Ca2TeO5 (space group C2/c), at 600 K
functional: r2SCAN
cubic force at classical thermal amplitudes (% of harmonic): 19
percent of heat-carrying phonon scattering due to four-phonon processes: 12
coherence contribution to lattice thermal conductivity in percent: 27